Simulation summary

r²SCAN predicts that MnFeAs [Pnma] has a net magnetization of 0.51 T and a spin polarisation at the Fermi level of 5 %.
r²SCAN gives tetragonal Sc$_{2}$TaNbGe$_{2}$ [P$\bar{4}$m2, no. 115] a net magnetization of 0.12 T and a spin polarisation at the Fermi level of 26 %.